{"formula": "TiNbNH", "sg": "#156", "xc": "DFT-r2SCAN", "total spin moment per formula unit [μB]": 0.00}
{"formula": "Gd4O5", "sg": "#108", "xc": "r²SCAN+rVV10", "net moment per formula unit [μB]": 0.00}
{"formula": "SrNi5", "sg": "#191", "xc": "DFT (LDA)", "magnetic moment [μB/formula unit]": 0.00}
{"formula": "NaBaAlH6", "sg": "#62", "xc": "DFT-r2SCAN", "magnetic moment per formula unit [μB]": 0.00}
{"formula": "BaNdGaO4", "sg": "#19", "xc": "r²SCAN+rVV10", "remark": "4f moments left out", "net magnetic moment [μB/formula unit]": 0.00}
{"formula": "KV2O4", "sg": "#71", "xc": "r²SCAN+U", "remark": "the magnetic order is undecided", "net magnetic moment [μB/formula unit]": 3.00}
{"formula": "Mg3Cd3Mn2O8", "sg": "#25", "xc": "DFT-r2SCAN", "remark": "not the ground state", "M_tot per f.u. [μ_B]": 9.98}
{"formula": "Ba2MnIrO6", "sg": "#164", "xc": "r²SCAN+U", "total magnetic moment per formula unit [μB]": 0.00}
{"formula": "NiRu3P2", "sg": "Pmc21", "xc": "DFT-r2SCAN", "magnetic moment per formula unit [μB]": 0.00}
{"formula": "TcMn6Os", "sg": "#187", "xc": "DFT-PBEsol", "total magnetic moment [μB per formula unit]": 0.00}
{"formula": "Pd5Te", "sg": "#12", "xc": "r²SCAN+rVV10", "magnetic moment [μB/formula unit]": 0.00}
{"formula": "Ru2CoSn", "sg": "#225", "xc": "DFT-PBE", "remark": "doubtful: the run may have ended in a false, metastable or unconverged electronic or spin state", "total magnetic moment [μB per formula unit]": 0.00}
{"formula": "CoFeO3", "sg": "#62", "xc": "r²SCAN+U", "magnetic moment [μB per formula unit]": 0.00}
{"formula": "TiV3O6", "sg": "R3", "xc": "vdW-DF-cx", "remark": "other calculations of this phase find no net moment", "magnetic moment per formula unit [μB]": 1.36}
{"formula": "Pb3SnTe4", "sg": "#166", "xc": "r²SCAN+rVV10", "total magnetic moment per formula unit [μB]": 0.00}
{"formula": "copper(II) fluoride", "sg": "#61", "xc": "rVV10", "total magnetic moment per formula unit [μB]": 0.00}
{"formula": "ZnInAlS4", "sg": "#74", "xc": "r²SCAN+rVV10", "magnetic moment [μB per formula unit]": 0.00}
{"formula": "Ba8PtAs2", "sg": "#12", "xc": "DFT-r2SCAN", "net magnetic moment [μB/formula unit]": 1.38}
{"formula": "Cu3VSe2S2", "sg": "Cmm2", "xc": "DFT-r2SCAN", "net magnetic moment [μB/formula unit]": 0.00}
{"formula": "W2Fe21C6", "sg": "Fm-3m", "xc": "DFT-r2SCAN", "magnetic moment per formula unit [μB]": 43.11}
{"formula": "SrCa2CrF8", "sg": "#47", "xc": "r²SCAN+U", "total spin moment [μB/formula unit]": 0.00}
{"formula": "Mn2ZnGa", "sg": "#123", "xc": "DFT-r2SCAN", "total magnetic moment [μB/formula unit]": 0.00}
{"formula": "Co2Ni", "sg": "#15", "xc": "DFT-r2SCAN", "magnetic moment [μB/formula unit]": 4.4}
{"formula": "AgAlAsCl7", "sg": "#186", "xc": "DFT-r2SCAN", "total spin moment [μB per formula unit]": 0.00}